Q: What does r2SCAN+rVV10 give for Th2KCs3S6 [C2/m]?
A: The Bader volume averaged over Cs sites is 38.1 Å3, the Bader volume averaged over K sites is 21.0 Å3, the Bader volume averaged over Th sites is 21.7 Å3 and the Bader volume averaged over S sites is 35.2 Å3.

Task: estimate the r2SCAN+rVV10 result for Fe2RaSe3 [Pm].
Answer: calculated minimum direct band gap 1.02 eV and calculated E_gap with SO coupling 0.94 eV

Q: What does r2SCAN+rVV10 give for Cr4Sb2P3 [C2/m]?
A: The mean atomic volume is 17.4 Å³/atom.

Q: What does DFT (r2SCAN) give for Sn2Pd3Na [P6mm]?
A: The intensity reflection coefficient at 450 nm is 52 %, the intensity reflection coefficient at 550 nm is 54 %, the intensity reflection coefficient at 633 nm is 56 % and the intensity reflection coefficient at 650 nm is 58 %.